Calculated properties

r2SCAN+rVV10 shifted to the HSE06 gap run on orthorhombic AlCaRbTe₃ (space group Cmcm, no. 63) finished: theoretical absorption edge offset above E_g = 0.55 eV, direct absorption edge (α = 10 μm⁻¹) = 3.82 eV, direct absorption coefficient at 589 nm = 0.42 per μm, ideal solar cell efficiency for a 0.5 μm thick absorber with direct absorption only = 12.2 %
evGW0@r2SCAN run on trigonal ZrAs₂O₆F₂ (space group P3̄m1, no. 164), -1.2% axial strain in the [0001] direction finished: theoretical band-gap energy = 7.3 eV
a hydrogen-like model (on r2SCAN+rVV10's band mass) run on tetragonal BiCaSe₂F (space group P4/nmm, no. 129), point defect Hᵢ (remark: a hydrogen-like estimate) finished: distance of the deepest charge transition level from the closer band edge = 0.00 eV, donor level below the CBM = 0.00 eV
r2SCAN+rVV10 run on Cs3Li2NpBr9 (space group P-3m1) finished: electron band mass = 9.10 m_e